First-principles data

Formula & Symmetry & Functional & Result \\
\hline
CuMg$_{14}$BS$_{16}$ & Cm, monoclinic & r2SCANh & cell volume V 1372 Å³; number of atoms in the cell 64; volume per atom 21.44 Å³ \\
NaSnIrH$_6$ & P3m1, trigonal & r2SCAN & cell volume V 102.7 Å³; number of formula units Z 1 \\
BaSrPdAg3Ga4 & I212121 & r2SCAN & cell volume V 887.7 Å³; number of formula units Z 4 \\
strontium zirconium selenide & Pnma, orthorhombic & HSE06 & cell volume V (20 atoms) 521.8 Å³ \\
PtTe & R3m, rhombohedral & PBEsol & cell volume V (hexagonal axes, Z = 9) 397.5 Å³ \\
BaSrRu$_2$O$_6$ & P4/mmm, tetragonal & MACE-MPA-0 (machine-learned potential) & cell volume V 130.0 Å³; number of formula units Z 1 \\
HfNb$_2$N$_3$ & P$\bar{3}$m1, trigonal & PBE & cell volume V 66.40 Å³; number of formula units Z 1 \\
zinc germanium dinitride & R3m, rhombohedral & PBE & cell volume V (hexagonal axes) 143.8 Å³; number of atoms in the cell 12 \\
Heusler ZrCo$_2$Sn & Fm$\bar{3}$m, cubic & PBEsol & cell volume V (16 atoms) 238.6 Å³ \\
ZrBrCl$_2$ & Cmcm, orthorhombic & optB86b-vdW & cell volume V (Z = 4) 443.2 Å³; volume per atom 27.70 Å³ \\
MgGaAlS$_3$Se & Cc, monoclinic & PBEsol & cell volume V 629.2 Å³; number of formula units Z 4; volume per atom 22.47 Å³ \\
A15 V$_3$Pd & - & PET-OMAD-S (machine-learned potential) & cell volume V 107.0 Å³; number of formula units Z 2; volume per atom 13.37 Å³ \\
diamond-cubic germanium & Fd$\bar{3}$m, cubic & vdW-DF-cx & cell volume V (8 atoms) 188.8 Å³ \\
La4PdPSe2 & P2/m & PBEsol & cell volume V 217.0 Å³; number of formula units Z 1; volume per atom 27.13 Å³ \\
Cu$_3$GaAl$_{10}$O$_{18}$ & C2/m, monoclinic & r2SCAN & cell volume V (Z = 2) 626.6 Å³ \\
B3 magnesium selenide & - & r2SCAN & cell volume V 209.5 Å³; number of formula units Z 4 \\
LiAl$_4$InS$_4$Se$_4$ & P$\bar{4}$2m, tetragonal & HSE06 & cell volume V 329.6 Å³; number of atoms in the cell 14 \\
ThFeSi & P4/nmm, tetragonal & r2SCAN & cell volume V 115.1 Å³; number of formula units Z 2 \\
Ti$_2$Co$_2$Ir$_2$ZnGa & P$\bar{4}$m2, tetragonal & r2SCAN & cell volume V (Z = 1) 107.2 Å³ \\
Cs$_2$BaTe$_2$ & Ibam, orthorhombic & HSE06 & cell volume V 1176 Å³; number of atoms in the cell 20 \\
ordered Cd$_{0.5}$Zn$_{0.5}$Te & P3m1, trigonal & LDA & cell volume V 118.2 Å³; number of atoms in the cell 4; volume per atom 29.55 Å³ \\
Er$_4$CdS$_7$ & Cm, monoclinic & r2SCAN+rVV10 & cell volume V (Z = 2) 520.3 Å³; volume per atom 21.68 Å³ \\
CaCo$_2$Si$_2$ & I4/mmm, tetragonal & PET-OMat-S (machine-learned potential) & cell volume V 150.4 Å³; number of atoms in the cell 10 \\
Na5Li3F8 & I4/mmm & SevenNet-0+D3(BJ) (machine-learned potential) & cell volume V 349.0 Å³; number of formula units Z 2 \\